Simulation summary

Within r2SCAN's bands fitted to HSE06's (with spin-orbit coupling), BiLa3O7 in Cmcm is found to have an electronic band gap used (HSE06 hybrid functional, spin-orbit effects included) of 2.76 eV.

Cd4Se5Zn in R3m was studied in r2SCAN's bands fitted to HSE06's (with spin-orbit coupling), where its electronic band gap used (HSE06 hybrid functional, spin-orbit effects included) equals 1.45 eV.

Within r2SCAN's bands fitted to HSE06's (with spin-orbit coupling), ScSe2 in C2/m is found to have an electronic band gap used (HSE06 hybrid functional, spin-orbit effects included) of 0.89 eV.

B-O5V2 in C2/c (temperature: 900, bands: hse06, carriers: electrons, doping: 19) was studied in r2SCAN's bands fitted to HSE06's (with spin-orbit coupling), where its electronic band gap used (HSE06 hybrid functional, spin-orbit effects included) equals 2.63 eV.

Within r2SCAN's bands fitted to HSE06's (with spin-orbit coupling), CdMg3Sb8 in P1 is found to have an electronic band gap used (HSE06 hybrid functional, spin-orbit effects included) of 1.35 eV.

Within r2SCAN's bands fitted to HSE06's (with spin-orbit coupling), BaO14Ta8 in Pbam is found to have an electronic band gap used (HSE06 hybrid functional, spin-orbit effects included) of 0.99 eV.